Simulation summary

Task: estimate the vdW-DF-C09 result for AuRh2Lu2YMg3 (space group No. 38).
Answer: DOS within ~0.2 eV of E_F 0.584 states/eV per atom

Q: What does r²SCAN give for FeNbTa (space group No. 74)?
A: The DOS within ~0.2 eV of E_F is 0.929 states/eV per atom.

Task: estimate the BLYP result for PdRuP (space group No. 216).
Answer: DOS within ~0.2 eV of E_F 0.499 states/eV per atom, mean magnitude of the group velocity on the Fermi surface 5.871 10⁵ m/s, modulus of rigidity (Hill average) 55.91 GPa, Young's modulus (Voigt–Reuss–Hill average) 150.5 GPa, C11 319.1 GPa and C12 85.10 GPa

Q: What does optB88-vdW give for ZrYAs2 (space group No. 166) (cell parameters taken from YZrP2)?
A: The DOS within ~0.2 eV of E_F is 0.404 states/eV per atom and the mean magnitude of the group velocity on the Fermi surface is 6.051 10⁵ m/s.